r2SCAN+rVV10 gives trigonal MgTmKBr<sub>6</sub> (P-31c, No. 163) (remark: 4f levels left out) a calculated electronic band gap of 5.03 eV.

rSCAN gives cubic niobium stannide a calculated electronic band gap of 0.00 eV. In experiments on Nb3Sn (Pm-3n), the band gap is 0 eV (A15, a metal, no gap).

DFT-LDA gives cubic PtRu<sub>4</sub>Hf (F-43m, No. 216) (cell parameters taken from HfCo<sub>4</sub>Pt) a calculated electronic band gap of 0.00 eV.

HSE06 hybrid DFT gives triclinic TcAg<sub>2</sub>CsCl<sub>8</sub> (P-1, No. 2) a calculated electronic band gap of 0.58 eV.